Computed values

We ran r²SCAN+rVV10 on Ca3Zn2Bi4 [C2/m] and found that its ρ × λ (worst axis) is 93.7 ×10⁻¹⁶ Ω m².
When AlWV$_3$ [P$\bar{1}$] is calculated with r2SCAN, the ρ × λ (worst axis) is 26.4 ×10⁻¹⁶ Ω m².
We ran r2SCAN on Al$_3$AuCa [I4mm] and found that its ρ × λ (worst axis) is 13.7 ×10⁻¹⁶ Ω m².
When Au$_3$Ba$_4$ [C2/m] is calculated with r2SCAN, the ρ × λ (worst axis) is 47.8 ×10⁻¹⁶ Ω m².
We ran r²SCAN+rVV10 on Ag6IrCl12 [R-3] and found that its ρ × λ (worst axis) is 213 ×10⁻¹⁶ Ω m².
We ran r2SCAN on ZnCu$_4$La$_2$Ge$_3$ [P$\bar{4}$m2] and found that its ρ × λ (worst axis) is 23.2 ×10⁻¹⁶ Ω m².
We ran r2SCAN on Zr$_3$Hf$_5$ [Pmm2] and found that its ρ × λ (worst axis) is 20.1 ×10⁻¹⁶ Ω m².
We ran r2SCAN on Y4Zn3Sn [R-3m] and found that its ρ × λ (worst axis) is 31.7 ×10⁻¹⁶ Ω m².